{"formula": "Sr6Sn2NF", "sg": "Fm-3m", "xc": "r²SCAN+SOC", "hole-band spin splitting [meV]": 0.00, "spin-splitting parameter α of the valence band [eV Å]": 0.00, "energy separation of the spin-split conduction bands [meV]": 0.00, "conduction band spin splitting parameter αc [eV Å]": 0.00}
{"formula": "AlPo", "sg": "P63/mmc", "xc": "r²SCAN+SOC", "hole-band spin splitting [meV]": 0.00, "spin-splitting parameter α of the valence band [eV Å]": 0.00, "energy separation of the spin-split conduction bands [meV]": 0.00, "conduction band spin splitting parameter αc [eV Å]": 0.00}
{"formula": "Nb3Cl7", "sg": "Cmce", "xc": "r²SCAN+SOC", "hole-band spin splitting [meV]": 0.00, "spin-splitting parameter α of the valence band [eV Å]": 0.00, "energy separation of the spin-split conduction bands [meV]": 0.00, "conduction band spin splitting parameter αc [eV Å]": 0.00}
{"formula": "CaBiO(PO4)", "sg": "P-1", "xc": "r²SCAN+SOC", "hole-band spin splitting [meV]": 0.00, "spin-splitting parameter α of the valence band [eV Å]": 0.00, "energy separation of the spin-split conduction bands [meV]": 0.00, "conduction band spin splitting parameter αc [eV Å]": 0.00}
{"formula": "FrH", "sg": "Pm-3m", "xc": "r²SCAN+SOC", "hole-band spin splitting [meV]": 0.00, "spin-splitting parameter α of the valence band [eV Å]": 0.00, "energy separation of the spin-split conduction bands [meV]": 0.00, "conduction band spin splitting parameter αc [eV Å]": 0.00}
{"formula": "Ca2AgSbO6", "sg": "P21/m", "xc": "r²SCAN+SOC", "hole-band spin splitting [meV]": 0.00, "spin-splitting parameter α of the valence band [eV Å]": 0.00, "energy separation of the spin-split conduction bands [meV]": 0.00, "conduction band spin splitting parameter αc [eV Å]": 0.00}
{"formula": "C16H12BrN3S", "sg": "P-1", "xc": "r²SCAN+SOC", "hole-band spin splitting [meV]": 0.00, "spin-splitting parameter α of the valence band [eV Å]": 0.00, "energy separation of the spin-split conduction bands [meV]": 0.00, "conduction band spin splitting parameter αc [eV Å]": 0.00}
{"formula": "RbGa(SeO3)(SeO4)", "sg": "R-3m", "xc": "r²SCAN+SOC", "hole-band spin splitting [meV]": 0.00, "spin-splitting parameter α of the valence band [eV Å]": 0.00, "energy separation of the spin-split conduction bands [meV]": 0.00, "conduction band spin splitting parameter αc [eV Å]": 0.00}
{"formula": "LaAg3P2S8", "sg": "C2/c", "xc": "r²SCAN+SOC", "hole-band spin splitting [meV]": 0.00, "spin-splitting parameter α of the valence band [eV Å]": 0.00, "energy separation of the spin-split conduction bands [meV]": 0.00, "conduction band spin splitting parameter αc [eV Å]": 0.00}
{"formula": "Cd2ZnAsI3", "sg": "Pm", "xc": "r²SCAN+SOC", "hole-band spin splitting [meV]": 0.00, "spin-splitting parameter α of the valence band [eV Å]": 0.25, "energy separation of the spin-split conduction bands [meV]": 0.00, "conduction band spin splitting parameter αc [eV Å]": 0.26}
{"formula": "Na2TlRhO4", "sg": "P2/m", "xc": "r²SCAN+SOC", "hole-band spin splitting [meV]": 0.00, "spin-splitting parameter α of the valence band [eV Å]": 0.00, "energy separation of the spin-split conduction bands [meV]": 0.00, "conduction band spin splitting parameter αc [eV Å]": 0.00}
{"formula": "LaSb5O12", "sg": "R-3m", "xc": "r²SCAN+SOC", "hole-band spin splitting [meV]": 0.00, "spin-splitting parameter α of the valence band [eV Å]": 0.00, "energy separation of the spin-split conduction bands [meV]": 0.00, "conduction band spin splitting parameter αc [eV Å]": 0.00}
{"formula": "YAl2B28", "sg": "P1", "xc": "r²SCAN+SOC", "hole-band spin splitting [meV]": 0.00, "energy separation of the spin-split conduction bands [meV]": 0.00}
{"formula": "La(SeO3)F", "sg": "P21/c", "xc": "r²SCAN+SOC", "hole-band spin splitting [meV]": 0.00, "spin-splitting parameter α of the valence band [eV Å]": 0.00, "energy separation of the spin-split conduction bands [meV]": 0.00, "conduction band spin splitting parameter αc [eV Å]": 0.00}
{"formula": "GeS", "sg": "P4/m", "xc": "r²SCAN+SOC", "hole-band spin splitting [meV]": 0.00, "spin-splitting parameter α of the valence band [eV Å]": 0.00, "energy separation of the spin-split conduction bands [meV]": 0.00, "conduction band spin splitting parameter αc [eV Å]": 0.00}
{"formula": "CuAuGa2O4", "sg": "P-6m2", "xc": "r²SCAN+SOC", "hole-band spin splitting [meV]": 5, "spin-splitting parameter α of the valence band [eV Å]": 0.07, "energy separation of the spin-split conduction bands [meV]": 0.00}